Fe3SnSe2 [P63/mmc] | DFT (LDA) | lowest optical phonon at the zone centre (negative if imaginary) 19.83 cm⁻¹
wolframite-type NbScO<sub>4</sub> | DFT-HSE06 | electronic permittivity 4.59 | refractive index 2.14 | birefringence 0.115 | reflectance below the gap 0.132 | electronic polarisability 9.08 Å³ per formula unit
strontium nickel phosphide (SrNi<sub>5</sub>P<sub>3</sub>) [Cmcm, orthorhombic] | DFT-r2SCAN | states at the Fermi level per eV per atom of its element (Sr 4d) 0.26 | states at the Fermi level per eV per atom of its element (Ni 3d) 0.56 | states at the Fermi level per eV per atom of its element (P 3p) 0.34
ordered AlSI<sub>0.5</sub>Br<sub>0.5</sub> [Cm, monoclinic], +1.2% shear, axes [010] and [100] | rev-vdW-DF2 | lowest optical phonon at the zone centre (negative if imaginary) 36.67 cm⁻¹
NdB<sub>6</sub> (111) [Pm-3m]/CsCuO (110) [Cmcm] | r2SCAN+rVV10 (remark: this method failed a lab check: work of separation) | work of separation 0.34 J/m²
potassium hafnium nitride (KHf<sub>2</sub>N<sub>3</sub>) [P-3m1, trigonal] | DFT-r2SCAN | volume 14 Å³/atom
rubidium silver yttrium chloride (RbAgYCl<sub>5</sub>) [C2/c, monoclinic] | r2SCAN+rVV10 shifted to the HSE06 gap | onset of direct absorption at 1 per μm 5.13 eV | calculated onset above band gap 0.25 eV | onset of direct absorption at 10 per μm 5.50 eV | direct absorption at 589 nm 0.00 per μm | efficiency of an ideal solar cell 0.5 μm thick by direct absorption 0.0 %
Sn3F8 [P21/c] | r2SCAN+rVV10 | elastic constant (C44) 21.7 GPa | elastic constant (C55) 17.8 GPa | elastic constant (C66) 21.5 GPa | elastic constant (C15) -3.3 GPa | elastic constant (C25) -3.5 GPa | elastic constant (C35) -12.8 GPa